Within r2SCAN, tetragonal Ca$_{2}$NiPdN (P4/mmm) is found to have a free-carrier plasma frequency of 3.35 eV, a √⟨v_F²⟩ of 4.68 ×10⁵ m/s, a ρλ of 20.9 ×10⁻¹⁶ Ω m², a ħω_p,min of 1.29 eV, a ħω_p (max) of 5.51 eV and a ρλ product along the best axis of 7.79 ×10⁻¹⁶ Ω m².